Computed values

bcc vanadium(111) contact on tetragonal zirconia(101); r²SCAN+rVV10 with HSE06 band edges (remark: this method failed a lab check: a barrier's change between two metals on one substrate); E_c − E_F at the interface 0.785 eV; E_F − E_v at the interface 4.91 eV
Zr3RhIrIn3 [P-6]; r2SCAN; imaginary part of the dielectric constant due to interband transitions at 3 eV 16; imaginary part of the dielectric constant due to interband transitions at 5 eV 10
CaPt5Sn2 [#71]; r2SCAN; total DOS at the Fermi energy calculated with SOC 0.40 per eV per atom
MgZr4N5 [#87], wavelength: 633, thickness: 10; r2SCAN; minimum plasma energy over polarizations 4.96 eV; ratio of the two largest principal plasma energies (smaller/larger) 0.68; optical transmission window width above the lowest-energy plasmon 0.66 eV; power reflection coefficient at 633 nm 78 %; localized surface plasmon resonance quality factor −ε_1/ε_2 at 633 nm 1.91; CIE L* 86
ZnPtF6 [#163]; r2SCAN; zz component of the Zn electric-field-gradient tensor in its principal axis system -1.41 ×10²¹ V/m²; EFG asymmetry parameter η at the Zn site 0.00; Zn quadrupolar coupling magnitude 4.17 MHz; highest NQR transition frequency for Zn 1.25 MHz; zz component of the F electric-field-gradient tensor in its principal axis system 22.6 ×10²¹ V/m²; EFG asymmetry parameter η at the F site 0.21
tetragonal zinc gallium selenide (001) on cubic SrN2O6(100); r²SCAN+rVV10; W_sep 0.31 J m-2; shortest nearest-neighbor distance across the interface 2.11 angstrom; interface dipole barrier -0.07 eV
Ca5Co2Sc2O12 [C2]; r²SCAN+U; distance to the convex hull 71 meV atom⁻¹; theoretical density 3.90 g/cm^3
Ca2Cu3As4 [#72]; r2SCAN; As quadrupolar coupling magnitude 154 MHz; highest NQR transition frequency for As 77.0 MHz
RhCo4 [#87]; LDA; density of states within about 0.4 eV of the Fermi energy 1.525 states/eV per atom; spin polarisation in the vicinity of the Fermi level -27.84 %; maximum local spin moment 1.651 Bohr magnetons
Cs2NaCuCl6 [#225]; HSE06; computed energy band gap 1.44 eV
Pd6Cu2B [Fm-3m]; MACE-MPA-0 (machine-learned potential); enthalpy of formation -0.17 eV/atom
In2Ga3As2Sb3 [#160], (10-10) in-plane biaxial strain of -0.5%; PBEsol; min. optical phonon freq. at Γ (imag. as negative) 27.66 cm-1
Ti4Co7Ge6 [#229], W-on-Ti substitution (WTi), substitution level 1/8; PET-OMat-S (machine-learned potential); substitution energy E_sub 2.33 eV
Sr8CuIn14SbSe16S16 [#6]; HSEsol; computed energy band gap 1.24 eV
CrMo2Se2S4 [#160]; r²SCAN+rVV10; valence-band separation E_v1 − E_v2 within the VBM spin channel 0.18 eV
Sr2MgAu4Al3 [#115]; PBEsol + SOC; SC gap 0.17 meV; spread in the pairing gap Δ 56 %; London penetration length 58 nm; superconducting coherence length 390 nm; electronic heat capacity coefficient renormalised by electron-phonon coupling 21 mJ/(K² mol of formula units); N(E_F) for both spins 0.54 per eV per atom
FePd6Cu2 [#69]; r2SCAN; fractional change in magnetic moment per fractional change in volume 0.11; modulus of hydrostatic compression 177 GPa
Y2NiPt3Ga2 [#156]; r2SCAN; absorption cross section per unit volume of a small sphere in water from 400 to 700 nm 23 μm²/μm³; absorption cross section per unit volume of a small sphere in water from 700 to 1350 nm 5.6 μm²/μm³
CdAl4As4Se [#160], F-on-Se substitution (FSe), under the most favorable growth conditions for the defect; r²SCAN with HSE06 band edges (remark: further charges may be stable); defect formation energy at mid-gap 1.28 eV
Rb2HfI2Cl4 [#139]; r²SCAN+rVV10; zz component of the Rb electric-field-gradient tensor in its principal axis system 1.51 ×10²¹ V/m²; EFG asymmetry parameter η at the Rb site 0.00; Rb quadrupolar coupling magnitude 4.88 MHz; highest NQR transition frequency for Rb 2.44 MHz; zz component of the Hf electric-field-gradient tensor in its principal axis system 20.8 ×10²¹ V/m²; EFG asymmetry parameter η at the Hf site 0.00
Ti2Hf5C7 [#160]; PET-OMat-S+D3(BJ) (machine-learned potential); min. optical phonon freq. at Γ (imag. as negative) 45.39 cm-1
Sb6O5F8 [#1]; r²SCAN and r²SCAN+rVV10; highest linear electro-optical (Pockels) coefficient 15.0 pm/V; largest EO figure of merit n³r 97.3 pm/V; largest n³r divided by the dielectric constant along the field 5.39 pm/V
δ-Sb2Te, holes in the valence band; r²SCAN + SOC (remark: The undoped crystal's own electrons and holes change the coefficient by 10 μV/K or more up to 10¹⁹ per cm³ at 300 K, up to 10²⁰ at 600 K and up to 10²⁰ at 900 K, and the second set's often at heavier doping and lower temperature too. Those values, of which some even have their sign reversed, hang on the gap, and on giving electrons and holes the same relaxation time. r2SCAN usually makes a gap too narrow); maximum S²σ/τ at 300 K 14 ×10¹⁰ W/(m K² s); maximum S²σ/τ at 600 K 25 ×10¹⁰ W/(m K² s); maximum S²σ/τ at 900 K 26 ×10¹⁰ W/(m K² s)
CoAsP [P21/c]; r2SCAN; atomic volume 14.1 Å3/atom
MgAlF5·2H2O [Imma]; r²SCAN shifted to the HSE06 gap; n_a(589 nm) 1.41; refractive index n along [010] at λ = 589 nm 1.37; c-axis refractive index at 589 nm 1.39
La2MgAu4Si3 [#115]; r2SCAN; imaginary part of the dielectric constant due to interband transitions at 3 eV 12; imaginary part of the dielectric constant due to interband transitions at 5 eV 7.9
MgIn19 [#123]; r2SCAN; shortest In–In bond length 3.25 angstrom; minimum Mg–In interatomic distance 3.25 angstrom
VSe [Cmcm], W substituting for V, 1 in 16; MACE-MPA-0 (machine-learned potential) (remark: doubtful); substitution energy E_sub 0.94 eV
W2Te3Se [#187]; r²SCAN+rVV10; enthalpy of formation -0.19 eV/atom
Sr2IrSn2 [#12]; r2SCAN; B_0 51 GPa
β-TeO3(0001) on hexagonal tungsten disulfide (0001); r²SCAN+rVV10; W_sep 0.693 J m-2; shortest nearest-neighbor distance across the interface 1.49 angstrom; interface dipole barrier 1.48 eV
NaPu(CO3)2 [#26]; r2SCAN; abs(m_spin) on Pu (SOC) 4.36 Bohr magnetons